We ran r2SCAN+DMFT at 600 K with a fixed double counting on FeP3Ru2 in Pnma (double counting: fixed, bands: r2scan, kelvin: 600) and found that its proportion of states on the magnetic ions at the poorer edge of the DMFT band gap, defined as 0 if the gap is absent or set by a broad band is 0.00 %.
We ran r²SCAN on SrSbF5 in Pbcm and found that its hole effective mass along c is 2.4 m₀, its m*h,a is 4.7 m₀ and its effective mass of holes in the b direction is 5.5 m₀.
When CdF6SnV in P-31c is calculated with r2SCAN+U, the cell volume per atom is 15.3 Å³ per atom.
When zinc-blende beryllium oxide is calculated with r²SCAN, the largest thickness-shear coupling k² is 0.0 %, the maximum effective transverse piezoelectric stress constant of a clamped thin film is 0.05 C/m2 and the (e31,f²/ε)_max is 0 GPa.
We ran r2SCAN+rVV10 with HSE06 band edges on P4/nmm ThOTe(001) on Fd-3m MgAl2O4(100) and found that its valence band step from MgAl2O4 to ThOTe is 4.10 eV and its conduction band step from MgAl2O4 to ThOTe is -2.63 eV.
When In3Ir2NiY3 in P-62m is calculated with r²SCAN, the reflectance (λ = 450 nm) is 51 %, the reflectance (λ = 550 nm) is 55 %, the reflectance (λ = 633 nm) is 53 % and the reflectance (λ = 650 nm) is 54 %.
We ran HSE06 on AlKSTe in I212121 and found that its lattice parameter along the a axis is 6.934 Å, its unit-cell parameter b is 7.462 Å, its cell length c is 9.614 Å, its ρ_calc is 3.014 g/cm^3, its average nearest-neighbor distance is 2.605 Å and its average distance d_avg from S to the 2 nearest atoms is 2.267 Å.
When germanium at the carbon position (site 1 of 2) in C3InTa4 in P63/mmc (Ge doping level: 16.7%) is calculated with HSE06, the electronic density of states near the Fermi level (within about 0.4 eV) is 0.338 states/eV per atom.
We ran r²SCAN on CuHf2Rh in P4/mmm and found that its D(EF) with spin-orbit interaction is 0.97 per eV per atom and its cohesive energy per atom with spin-orbit coupling (SOC) is 5.80 eV per atom.
We ran r2SCAN+U on NiO24P6V3 in P1 and found that its valence band edge splitting ΔEv between spin channels is 0.37 eV and its opposite-spin conduction band edge above the CBM is 0.85 eV.
When the interface of HgMgSe (Hg content 56.25%) with MgSeTe (Te content 50%), strained to GaSb (110) is calculated with HSE06 + spin-orbit coupling, the conduction band step from Hg0.5625Mg0.4375Se to MgSe0.5Te0.5 is 1.754 eV, the valence band step from MgSe0.5Te0.5 to Hg0.5625Mg0.4375Se is 0.053 eV, the computed band gap Eg of Hg0.5625Mg0.4375Se is 1.113 eV and the computed band gap Eg of MgSe0.5Te0.5 is 2.919 eV.
When Ta2NbCo6Ga3 in Immm is calculated with HSE03, the electronic density of states near the Fermi level (within about 0.4 eV) is 0.290 states/eV per atom, the near-EF spin polarization is 0.51 % and the largest on-site spin moment is 1.377 μB.
We ran r²SCAN on Th2Zn2In in Cmmm and found that its cell volume per atom is 24.3 Å³ per atom.
When CuK3O3 in P-1 is calculated with r²SCAN, the density of states effective mass for electrons is 16 m₀, the effective density of states for electrons at T = 300 K is 1.6e+21 cm^-3, the splitting between the lowest and second-lowest conduction bands is 0.42 eV, the hole effective mass mp* is 8.5 m₀, the mdh* is 8.1 m₀ and the effective density of states in the valence band at 300 K is 5.8e+20 cm^-3.
When CrLiSe2 in R-3m is calculated with PBEsol+DMFT, the maximum dynamically screened moment of a d shell in the paramagnetic state is 3.222 μB and the largest instantaneous d-shell magnetic moment is 3.416 μB.
We ran r²SCAN on KHC3O2 in P21/c and found that its electron band mass is 11.00 m₀.